{"formula": "SnGeAs2", "sg": "I-42d, #122", "case": "keeping the ZnGeAs2 lattice", "xc": "r2SCAN meta-GGA", "lowest zone-centre optic mode frequency (negative when imaginary) [cm-1]": -111.5}
{"formula": "Ba2N", "sg": "P4/nmm, #129", "xc": "HSE06 hybrid DFT", "lowest zone-centre optic mode frequency (negative when imaginary) [cm-1]": 29.64}
{"formula": "WH", "sg": "P6_3/mmc, #194", "case": "(0001) biaxial strain, ε = -3%", "xc": "HSE06 hybrid DFT", "lowest zone-centre optic mode frequency (negative when imaginary) [cm-1]": 148.3}
{"formula": "YAlF6", "sg": "Fm-3m, #225", "xc": "DFT (PBEsol)", "lowest zone-centre optic mode frequency (negative when imaginary) [cm-1]": 16.08, "ε_∞ (isotropic average)": 1.975, "orientationally averaged refractive index in the long-wavelength limit": 1.405, "birefringence n_∥ − n_⊥ relative to the optic axis": 0.000}
{"formula": "Cu2Al", "sg": "C2/m, #12", "xc": "EAM (force field)", "remark": "doubtful: it relaxed to a cell whose proportions differ from the given one's by over 8%", "lowest zone-centre optic mode frequency (negative when imaginary) [cm-1]": 70.27}
{"formula": "InAl3N2As2", "sg": "P3m1, #156", "case": "sheared by +3.6% between the [1-100] and [11-20] axes", "xc": "r2SCAN meta-GGA", "lowest zone-centre optic mode frequency (negative when imaginary) [cm-1]": 58.65}
{"formula": "AgBO2", "sg": "C2/c, #15", "xc": "rev-vdW-DF2", "lowest zone-centre optic mode frequency (negative when imaginary) [cm-1]": 93.93, "mean phonon thermal conductivity κ_ph at a temperature of 300 K [W/m·K]": 17.56, "average lattice thermal conductivity of the isotopically pure crystal at 300 K [W/m·K]": 17.83}
{"formula": "PbCdSe2", "sg": "R-3m, #166", "case": "uniaxial strain ∥ [0001]: +1%", "xc": "r2SCAN meta-GGA", "lowest zone-centre optic mode frequency (negative when imaginary) [cm-1]": 53.89}
{"formula": "LaBiO2Se", "sg": "P2_1/m, #11", "xc": "DFT (PBEsol)", "lowest zone-centre optic mode frequency (negative when imaginary) [cm-1]": 65.54, "ε_∞ (isotropic average)": 7.405, "orientationally averaged refractive index in the long-wavelength limit": 2.721}
{"formula": "TiCu2Ga", "sg": "F-43m", "xc": "r2SCAN meta-GGA", "lowest zone-centre optic mode frequency (negative when imaginary) [cm-1]": 161.0, "electron-phonon coupling strength λ": 0.417, "electron mean free path (EMFP) at 300 K [nm]": 5.123}
{"formula": "TiAs2S6", "sg": "R3, #146", "case": "(0001) biaxial strain, ε = +0.75%", "xc": "HSE06+D3", "lowest zone-centre optic mode frequency (negative when imaginary) [cm-1]": 96.59}
{"formula": "MnPd2Pb", "sg": "Fm-3m, #225", "case": "keeping the MnPd2Sn lattice", "xc": "optPBE-vdW", "lowest zone-centre optic mode frequency (negative when imaginary) [cm-1]": 108.3}
{"formula": "InAlWO6", "sg": "P-31c, #163", "case": "(0001) biaxial strain, ε = +1%", "xc": "r2SCAN meta-GGA", "lowest zone-centre optic mode frequency (negative when imaginary) [cm-1]": 103.8, "ε_∞ (isotropic average)": 4.638, "orientationally averaged refractive index in the long-wavelength limit": 2.154, "birefringence n_∥ − n_⊥ relative to the optic axis": -0.124}
{"formula": "ZnSiO3 ilmenite", "case": "pressurized to 2.5 GPa", "xc": "r2SCAN meta-GGA", "lowest zone-centre optic mode frequency (negative when imaginary) [cm-1]": 152.7, "ε_∞ (isotropic average)": 3.525, "orientationally averaged refractive index in the long-wavelength limit": 1.877, "birefringence n_∥ − n_⊥ relative to the optic axis": 0.023, "experiment": "ZnSiO3 (amorphous) at ambient pressure: refractive index = 1.65 (at 589 nm)"}
{"formula": "Ir2Zn3", "sg": "P-3m1, #164", "xc": "HSE06 hybrid DFT", "lowest zone-centre optic mode frequency (negative when imaginary) [cm-1]": 90.91}
{"formula": "rhombohedral Al4C3", "sg": "R-3m, #166", "case": "uniaxial strain ∥ [11-20]: +1.2%", "xc": "r2SCAN meta-GGA", "lowest zone-centre optic mode frequency (negative when imaginary) [cm-1]": 179.0, "mean phonon thermal conductivity κ_ph at a temperature of 300 K [W/m·K]": 26.12, "κ_L perpendicular to c at 300 K [W/m·K]": 26.50, "lattice thermal conductivity parallel to c (300 K) [W/m·K]": 25.36, "average lattice thermal conductivity of the isotopically pure crystal at 300 K [W/m·K]": 26.16}
{"formula": "Mn5Si", "sg": "Cmmm, #65", "xc": "PET-OMat-S (machine-learned potential)", "lowest zone-centre optic mode frequency (negative when imaginary) [cm-1]": 153.5}
{"formula": "YPdCdGe2", "sg": "I-4m2", "xc": "r2SCAN meta-GGA", "lowest zone-centre optic mode frequency (negative when imaginary) [cm-1]": 69.02}
{"formula": "HfCu3", "sg": "Pm-3m, #221", "xc": "r2SCAN meta-GGA", "remark": "doubtful", "lowest zone-centre optic mode frequency (negative when imaginary) [cm-1]": 71.43}
{"formula": "Zn2Sc6O", "sg": "Fm-3m", "case": "on the lattice of Mg2Sc6O", "xc": "r2SCAN meta-GGA", "lowest zone-centre optic mode frequency (negative when imaginary) [cm-1]": -65.26}
{"formula": "CdAs2", "sg": "I4122", "case": "-4.5% biaxial strain in the (110) plane", "xc": "r2SCAN meta-GGA", "lowest zone-centre optic mode frequency (negative when imaginary) [cm-1]": 46.26}
{"formula": "InGaP2", "sg": "P3m1, #156", "xc": "r2SCAN meta-GGA", "lowest zone-centre optic mode frequency (negative when imaginary) [cm-1]": 68.98}
{"formula": "MnGa2S4", "sg": "I-4, #82", "case": "(001) biaxial strain, ε = -3%", "xc": "r2SCAN meta-GGA", "lowest zone-centre optic mode frequency (negative when imaginary) [cm-1]": 103.1}
{"formula": "WSSe", "sg": "P3m1, #156", "xc": "r²SCAN+D3(BJ)", "lowest zone-centre optic mode frequency (negative when imaginary) [cm-1]": 16.25}